DFT results

γ′-TaCo₃ by DFT-r2SCAN → volume of the unit cell (4 atoms) 46.66 Å³, volume per atom 11.66 Å³
Ag₂RaSnS₄ [I4̄2m, No. 121] by DFT-r2SCAN → volume of the unit cell 415.0 Å³, number of formula units Z 2
CsCl-type LiAg by DFT-PBEsol → volume of the unit cell (Z = 1) 30.00 Å³
diphosphorus trisulfide [Pmn2₁, No. 31] by HSE06+D3 → volume of the unit cell 256.5 Å³, number of atoms in the cell 10
Li₂NiP [P6₃/mmc, No. 194] by DFT-PBE → volume of the unit cell (Z = 2) 103.5 Å³
B₂Nb₂SO₇ [Cm, No. 8] by DFT-PBEsol → volume of the unit cell 240.0 Å³, number of atoms in the cell 24
CdHgSSe [P3m1, No. 156] by PET-OMat-S (machine-learned potential) → volume of the unit cell 113.8 Å³, number of atoms in the cell 4
TaNbC₂ [C2/m, No. 12] by PET-MAD-S 1.6 (machine-learned potential) → volume of the unit cell 269.2 Å³, number of atoms in the cell 24
lithium nickelate [C2, No. 5] by r2SCAN+U → volume of the unit cell 197.5 Å³, number of formula units Z 6, volume per atom 8.230 Å³
MnRhZrO₅ [P2₁/c, No. 14] by r2SCAN+U → volume of the unit cell (32 atoms) 352.0 Å³
BaMgAu₂V₂O₈ [P3̄, No. 147] by PBEsol+U → volume of the unit cell (14 atoms) 191.2 Å³
VNi₆In [P4/mmm, No. 123] by DFT-PBEsol → volume of the unit cell (Z = 1) 92.64 Å³
BiWO4 [P21] by r2SCAN+U → volume of the unit cell 331.2 Å³, number of atoms in the cell 24, volume per atom 13.80 Å³
Hg₃GaAsSCl₄ [P6₃mc, No. 186] by r2SCAN+rVV10 → volume of the unit cell 537.4 Å³, number of atoms in the cell 20
Ru2CO [R3m] by revTPSS → volume of the unit cell (hexagonal axes, Z = 3) 126.5 Å³
titanium diselenide [P6₃mc, No. 186] by rev-vdW-DF2 → volume of the unit cell (6 atoms) 131.3 Å³
Te3SeO8 [P-1] by r2SCAN+rVV10 → volume of the unit cell 349.7 Å³, number of atoms in the cell 24
Rh₂CoBi [I4/mmm, No. 139] by WC → volume of the unit cell (Z = 2) 122.3 Å³
La2SiO4Se [Pbcm] by DFT-HSE06 → volume of the unit cell 516.5 Å³, number of formula units Z 4
BaGa₄Sn [P3m1, No. 156] by SevenNet-0 (machine-learned potential) → volume of the unit cell (6 atoms) 149.9 Å³
Co₃PdPt₂ [P3m1, No. 156] by DFT-PBE → volume of the unit cell (Z = 1) 81.25 Å³
Sb₃O₇F [Cmmm, No. 65] by DFT-PBE → volume of the unit cell 273.9 Å³, number of formula units Z 2
CsRbSe [P4/nmm, No. 129] by DFT-r2SCAN → volume of the unit cell 280.7 Å³, number of formula units Z 2
LaCu₂Zn₅ [Immm, No. 71] by DFT-r2SCAN → volume of the unit cell (Z = 2) 269.1 Å³
TiRu₆Al₅ [Cmmm, No. 65] by DFT-r2SCAN → volume of the unit cell 323.3 Å³, number of atoms in the cell 24
CoPtAgAl₃ [I4/mmm, No. 139] by DFT-r2SCAN → volume of the unit cell (Z = 4) 340.8 Å³
niobium diarsenide [C2/m, No. 12] by PET-OMat-S (machine-learned potential) → volume of the unit cell (12 atoms) 223.0 Å³
LaMnRhP2 [I-4m2] by DFT-r2SCAN → volume of the unit cell 178.7 Å³, number of atoms in the cell 10
Zn₂HfO₄ [Cmmm, No. 65] by PBE0 → volume of the unit cell (Z = 2) 167.2 Å³
Al2Ge2O7 [P21/c] by DFT-r2SCAN → volume of the unit cell (22 atoms) 249.9 Å³
BaTeSe2 [P4mm] by DFT-r2SCAN → volume of the unit cell 127.5 Å³, number of formula units Z 1
CsLaS₂O₈ [P3̄m1, No. 164] by DFT-r2SCAN → volume of the unit cell (12 atoms) 239.6 Å³, volume per atom 19.96 Å³